Simulation summary

monolayer PdSe$_{2}$ stacked on monolayer MoTeS by r²SCAN+rVV10 → interface binding energy 16.29 meV/Å^2, vertical distance between the layers 3.212 Å, potential step due to the interface dipole -0.101 eV